DFT results

When NiSn<sub>2</sub>Ta<sub>6</sub> (space group #189) is calculated with r2SCAN, the volume-normalised absorption cross-section of a small spherical particle in water over 400–700 nm is 12 μm²/μm³ and the volume-normalised absorption cross-section of a small spherical particle in water over 700–1350 nm is 3.9 μm²/μm³. When SrBi5O9 (space group P1) is calculated with r2SCAN+rVV10, the elastic constant C<sub>45</sub> is -4.2 GPa, the elastic constant C<sub>46</sub> is 1.6 GPa and the elastic constant C<sub>56</sub> is 4.4 GPa.